DFT results

Task: estimate the r2SCAN result for Mg₁₄NiCrO₁₆ (space group Pmmm).
Answer: antiferromagnetic transition temperature 141 K, MFA critical temperature Tc 389 K, Curie–Weiss temperature -163 K, spin-wave bandwidth 156 meV and highest magnon speed 10 km/s

Q: What does r2SCAN give for Mn₂ZrWO₈ (space group Cmmm)?
A: The antiferromagnetic transition temperature is 85 K, the MFA critical temperature Tc is 229 K, the Curie–Weiss temperature is -274 K, the spin-wave bandwidth is 32 meV and the spin-wave velocity along the slowest direction is 7.2 km/s.